Simulation summary

Calculations on SrCu2Zn3 (space group Cmcm) with r²SCAN yield a strontium 4d density of states at the Fermi energy per eV per strontium atom of 0.73, a copper 3d density of states at the Fermi energy per eV per copper atom of 0.083 and a zinc 3d density of states at the Fermi energy per eV per zinc atom of 0.008.